DFT results

r²SCAN run on CrSe₄Zr₂ (C2/m, no. 12) finished: 3d-projected local density of states at the Fermi level per eV per chromium atom = 0.38, 4d-projected local density of states at the Fermi level per eV per zirconium atom = 0.74, 4p-projected local density of states at the Fermi level per eV per selenium atom = 0.098
PET-OMat-S (machine-learned potential) run on Ni3C (R-3c) finished: cell volume per atom = 9.8 Å³/atom
r²SCAN run on CuNa₃S₈Ti₃ (R-3m, no. 166) finished: mean Na Bader volume = 9.1 Å^3, mean Cu Bader volume = 10.9 Å^3, mean Ti Bader volume = 9.0 Å^3, mean S Bader volume = 27.7 Å^3
r2SCAN+rVV10 run on Sr2OI2 (Ibam), at 300 K finished: median MFP of heat-carrying phonons = 3.5 nm, median phonon group velocity (heat-carrying modes) = 1.6 km/s, median lifetime of heat-carrying phonons = 2.7 ps
r2SCAN+U run on tavorite-type FFeO₄S (C2/c, no. 15) finished: average iron spin moment with its induced spin polarisation included = 5 μB
r2SCAN with spin–orbit coupling run on Fe₈V (I4/mmm, no. 139) finished: spin-only saturation magnetization μ₀M_s = 1.96 T
r²SCAN run on Ca₃Mg₂Zn₉ (Immm, no. 71) finished: cell volume per atom = 19.2 Å³/atom
HSE run on O3-NaRhO2 (R-3m), Cl on O's site finished: (+/0) charge transition level above the VBM = 2.07 eV, donor ionization energy (+/0) = 1.15 eV
r²SCAN run on WN on Ga2AsP(110) finished: interface energy = -1.08 J/m2
r²SCAN run on Ba₄Nb₃O₁₀ (I4/mmm, no. 139) finished: bulk modulus = 149 GPa
PBE0 run on LiAlCl4 (P21/c) finished: voltage window width ΔV (vs. Li) = 2.54 V
r²SCAN run on CdPbSe₄Sn₂ (Cmmm, no. 65) finished: cell volume per atom = 26.7 Å³/atom
r²SCAN run on BaF₄Pr₂Te₂ (I4/mmm, no. 139) finished: cell volume per atom = 21.9 Å³/atom
r²SCAN run on Au₂NiY₈ (C2/m, no. 12) finished: Ni-site μ_spin magnitude (incl. SOC) = 0.56 μB
r2SCAN+rVV10 with HSE06 band edges run on alpha-Hf(HPO₄)₂·H₂O, O monovacancy, site 4e at 0.27 0.72 0.77, in the growth that favours it most (remark: further charges may be stable; From another starting structure this defect rearranged the whole cell, so a lower form exists, its energies are upper limits, and its levels may be wrong) finished: E_form at the VBM (q = 0) = 1.58 eV
r2SCAN and r2SCAN+rVV10 run on NbO2I (Pnma) finished: highest infrared-active longitudinal optical mode frequency = 849 cm⁻¹
r²SCAN run on Ge₂PrRh₂ (I4/mmm, no. 139) finished: bulk modulus = 131 GPa
r2SCAN with HSE06 band edges run on O₆Sr₃W (R-3, no. 148), substitutional N on the O site, site 18f at 0.03 0.17 0.9 (remark: further charges may be stable) finished: ZPL of the conduction-band-to-defect transition (initial charge state 0) = 2.91 eV, lattice relaxation energy for electron capture by the 0 charge state = 1.32 eV, average phonon energy ⟨ħω⟩ for electron trapping at a defect of charge 0 = 54 meV, lower limit on the Huang–Rhys factor for electron capture by a center of charge 0 = 24.3, classical barrier height E_b for radiationless electron capture at defect charge 0 = 0.48 eV, free-to-bound emission peak (radiative electron capture, initial q = 0) = 1.59 eV
DFT-LDA run on BrCsO₆Pd (P312, no. 149) finished: calculated direct band gap = 1.556 eV
HSE run on CsSnS3 (P-1) finished: ε_inf = 4.51, real part of the refractive index = 2.12, birefringence = 0.376, reflectance R (hν < E_g) = 0.129, electronic dipole polarizability = 19.4 Å³ per formula unit
r²SCAN run on Au₂Ca₈Ni (C2/m, no. 12) finished: optical reflectivity R at 450 nm = 62 %, optical reflectivity R at 550 nm = 65 %, optical reflectivity R at 633 nm = 66 %, optical reflectivity R at 650 nm = 66 %
HSE run on Li4MnW3O12 (P2) finished: highest Mn on-site moment magnitude within atom-centered spheres = 4.15 μB
r²SCAN run on AuCu₆Pd₁₂ (R-3, no. 148) finished: EFG tensor eigenvalue V_zz for Cu = 0.56 ×10²¹ V/m², η_Q(Cu) = 0.78, absolute value of the nuclear quadrupole coupling constant of copper = 2.96 MHz, max. NQR freq. (Cu) = 1.62 MHz
r²SCAN run on Ni₂Ta(110) surface (I4/mmm, no. 139), Ni2Ta-terminated, with Ni2Ta beneath finished: γ_surf = 2.32 J/m2